Calculated properties

When O4 Sn1 Sr2 (No. 55) is calculated with vdW-DF3-opt1, the volume of the unit cell (Z = 2) is 206.2 Å³.
We ran PBEsol on Ge3 Si2 Sn1 (No. 156) and found that its conventional cell volume is 142.1 Å³ and its number of formula units Z is 1.
When Ga1 Sb1 Ti6 (No. 187) is calculated with r2SCAN, the unit-cell volume is 135.7 Å³ and the number of formula units Z is 1.
When hexagonal diamond Si (No. 194) is calculated with PBE, the unit cell volume is 81.70 Å³ and the number of atoms in the cell is 4.
We ran r2SCAN+rVV10 on Ce4 Se3 Sn1 (No. 139) and found that its volume of the unit cell (Z = 2) is 463.7 Å³ and its volume per atom is 28.98 Å³.
We ran r2SCAN on Ho4 Pd1 Zn3 (No. 123) and found that its unit-cell volume is 172.4 Å³ and its number of atoms in the cell is 8.
We ran r2SCAN+rVV10 on C2H6O2 (P212121) and found that its unit cell volume is 294.8 Å³ and its number of atoms in the cell is 40.
We ran rVV10 on O1 Pb4 S1 Se1 Te1 (No. 6) and found that its cell volume V is 240.0 Å³ and its number of atoms in the cell is 8.
When ScCoH6 (R-3m) is calculated with r2SCAN, the conventional cell volume (hexagonal axes) is 154.3 Å³ and the number of atoms in the cell is 24.
When C1 Si1 Ta2 (No. 26) is calculated with HSE06, the unit cell volume (8 atoms) is 110.9 Å³.
We ran r2SCAN+U on Sr12Fe8O27 (P-1) and found that its unit cell volume (Z = 1) is 602.5 Å³.
When Ba2 In6 Pd3 (No. 189) is calculated with r2SCAN, the cell volume V is 288.4 Å³, the number of formula units Z is 1 and the volume per atom is 26.22 Å³.
We ran SCAN+rVV10 on F1 S1 Sb1 (No. 62) and found that its cell volume is 220.7 Å³ and its number of atoms in the cell is 12.
When MgSe2 (Pnnm) is calculated with r2SCAN, the unit cell volume (Z = 2) is 138.7 Å³.
We ran PBE on La3 O6 Y1 (No. 148) and found that its cell volume V (hexagonal axes) is 1059 Å³ and its number of formula units Z is 6.
We ran r2SCANh on Ge7 Mo1 Te16 (No. 5) and found that its volume of the conventional unit cell is 1726 Å³ and its number of formula units Z is 2.
When Al1 Ru3 Ti2 (No. 123) is calculated with MS-PBEl, the cell volume V (Z = 1) is 84.58 Å³.
When monoclinic GeP is calculated with r2SCAN+rVV10, the cell volume V (24 atoms) is 513.1 Å³ and the volume per atom is 21.38 Å³.
We ran PBE on wurtzite SiGe (P63mc) and found that its unit cell volume (4 atoms) is 87.42 Å³.
We ran PET-OMAD-S (machine-learned potential) on Mg2SeTe (P-6m2) and found that its unit cell volume (4 atoms) is 92.05 Å³.
We ran HSE06 on K1 N1 O2 (No. 8) and found that its cell volume (Z = 2) is 152.0 Å³ and its volume per atom is 19.00 Å³.
We ran r2SCAN+rVV10 on Ag3 Bi1 Te4 (No. 31) and found that its unit cell volume (16 atoms) is 532.0 Å³.
We ran r2SCAN on Ga1 Nb1 Ni1 (No. 216) and found that its unit cell volume (Z = 4) is 186.1 Å³.
When YSnSb2 (P4/mmm) is calculated with PBEsol, the unit cell volume (4 atoms) is 116.5 Å³ and the volume per atom is 29.13 Å³.